U₂AgRb₂S₆ [C2/m] / r2SCAN+rVV10 / Rb-site Vzz -5.95 ×10²¹ V/m² / quadrupole asymmetry parameter for rubidium 0.42 / abs(CQ) for Rb 19.2 MHz / highest nuclear quadrupole resonance frequency of rubidium 9.88 MHz / Ag-site Vzz 3.26 ×10²¹ V/m² / quadrupole asymmetry parameter for silver 0.71